DFT results

[DFT (r2SCAN)] Ag2AlF5 (Immm): unit cell volume (16 atoms) = 206.5 Å³
[PET-OMat-S (machine-learned potential)] tetragonal EuCu2Ga2 (P4/nmm): unit cell volume = 183.4 Å³, number of formula units Z = 2
[PET-OMat-S (machine-learned potential)] FeRu6Sb (P4/mmm): unit cell volume = 113.8 Å³, number of atoms in the cell = 8
[DFT (r2SCAN)] tetragonal LaScSe2 (P4/mmm): unit cell volume = 100.5 Å³, number of atoms in the cell = 4
[DFT (r2SCAN)] monoclinic Y2ScIrW2O12 (P21): unit cell volume (36 atoms) = 430.9 Å³
[HISS+SOC] hexagonal MgTa3B8 (P6/mmm): unit cell volume (12 atoms) = 109.3 Å³
[DFT (r2SCAN)] monoclinic MgTeO4 (P2/c): unit cell volume = 132.1 Å³, number of formula units Z = 2
[DFT (PBEsol)] monoclinic Ti2NbCo4Al5 (Pm): unit cell volume = 160.6 Å³, number of atoms in the cell = 12
[DFT (PBEsol)] zinc telluride: unit cell volume (Z = 4) = 222.5 Å³
[DFT (r2SCAN)] tetragonal Pd5PbP (P4/mmm): unit cell volume (7 atoms) = 112.8 Å³
[MACE-MPA-0 (machine-learned potential)] monoclinic Ga6P2As3Sb (Cm): unit cell volume (Z = 2) = 569.0 Å³
[DFT (LDA)] rhombohedral Na2Li2SSe (R3m): unit cell volume (hexagonal axes) = 360.9 Å³, number of formula units Z = 3
[rSCAN] rock-salt sodium fluoride: unit cell volume = 96.03 Å³, number of atoms in the cell = 8
[MACE-MPA-0 (machine-learned potential)] tetragonal RbMg4PAs2 (P4/mmm): unit cell volume = 203.9 Å³, number of atoms in the cell = 8
[DFT (PBEsol)] AuCuHgSnTe4 (I-4): unit cell volume (16 atoms) = 494.2 Å³
[PET-MAD-S 1.6 (machine-learned potential)] hexagonal MgTi2B6 (P6/mmm): unit cell volume (9 atoms) = 78.21 Å³
[DFT (r2SCAN)] orthorhombic MgGaAl14 (Amm2): unit cell volume = 523.5 Å³, number of formula units Z = 2
[DFT (r2SCAN)] orthorhombic Ba2HfOS3 (Immm): unit cell volume (14 atoms) = 339.5 Å³, volume per atom = 24.25 Å³
[PET-OMAD-S (machine-learned potential)] tetragonal Cd5S2Te3 (I-4m2): unit cell volume = 602.3 Å³, number of atoms in the cell = 20, volume per atom = 30.12 Å³
[EAM (force field)] body-centered cubic aluminum: unit cell volume (2 atoms) = 33.86 Å³, volume per atom = 16.93 Å³
[DFT (PBE)] hexagonal BaPbV2Se6 (P-6m2): unit cell volume (Z = 1) = 245.8 Å³
[DFT (PBEsol)] orthorhombic AuAg2Sn (Ama2): unit cell volume (16 atoms) = 292.2 Å³, volume per atom = 18.26 Å³
[DFT (PBE)] tetragonal barium titanate (I4/m): unit cell volume = 626.3 Å³, number of atoms in the cell = 40
[r2SCAN+D4] monoclinic aluminum monoselenide (C2/m): unit cell volume = 212.6 Å³, number of atoms in the cell = 8
[r2SCAN+D3(BJ)] trigonal KLuSe2 (P-3m1): unit cell volume (Z = 1) = 110.6 Å³
[DFT (r2SCAN)] orthorhombic Cs2AuSn2 (Cmcm): unit cell volume (20 atoms) = 910.2 Å³
[HSE06+D3] monoclinic RbTaI6 (C2/m): unit cell volume (Z = 2) = 712.5 Å³
[DFT (LDA)] tetragonal NaLiIn2Se4 (I-4): unit cell volume (16 atoms) = 434.3 Å³
[DFT (r2SCAN)] rhombohedral cadmium cyanamide (R-3m): unit cell volume (hexagonal axes, Z = 3) = 158.5 Å³
[DFT (r2SCAN)] BaMgBi2 (P4/nmm): unit cell volume (8 atoms) = 277.1 Å³
[DFT (PBE)] Sn3S2Se (Immm): unit cell volume = 315.9 Å³, number of formula units Z = 2, volume per atom = 26.32 Å³
[HSE06+D3] ferroelectric lithium niobate (R3c): unit cell volume (hexagonal axes) = 304.8 Å³, number of formula units Z = 6